Computed values

Ag2MgFeF7 [Imma] was studied in r²SCAN+U, where its Fe–F nearest-neighbor distance equals 1.93 angstrom, its Mg–F nearest-neighbor distance equals 1.95 angstrom and its Ag–F nearest-neighbor distance equals 2.35 angstrom.
RhRuNbSc [F-43m, cubic] was studied in DFT-r2SCAN, where its Nb–Ru nearest-neighbor distance equals 2.75 angstrom and its Sc–Rh nearest-neighbor distance equals 2.75 angstrom.
Within DFT-r2SCAN, CaEu2Cu2O6 [C2/c] is found to have a Cu–O nearest-neighbor distance of 1.90 angstrom, a Eu–O nearest-neighbor distance of 2.30 angstrom and a Ca–O nearest-neighbor distance of 2.32 angstrom.
Zn2ScSr [P4/mmm, tetragonal] was studied in DFT-r2SCAN, where its d_NN(Zn–Zn) equals 2.78 angstrom, its Sc–Zn nearest-neighbor distance equals 2.88 angstrom and its Sr–Zn nearest-neighbor distance equals 3.37 angstrom.
RuCo5 [Amm2, orthorhombic] was studied in DFT-r2SCAN, where its d_NN(Co–Co) equals 2.41 angstrom and its Co–Ru nearest-neighbor distance equals 2.52 angstrom.
Within r²SCAN+rVV10, CdKICl2 [Cmcm, orthorhombic] is found to have a Cd–Cl nearest-neighbor distance of 2.44 angstrom, a K–Cl nearest-neighbor distance of 3.12 angstrom and a Cd–I nearest-neighbor distance of 3.16 angstrom.
Cs2AmO2Cl4 [C2/m] was studied in r²SCAN+rVV10, where its Am–O nearest-neighbor distance equals 1.73 angstrom, its Am–Cl nearest-neighbor distance equals 2.66 angstrom and its Cs–O nearest-neighbor distance equals 3.41 angstrom.
Within r²SCAN+rVV10, BiSc4Sb3 [I4/mmm, tetragonal] is found to have a Sc–Sb nearest-neighbor distance of 2.91 angstrom and a Sc–Bi nearest-neighbor distance of 2.95 angstrom.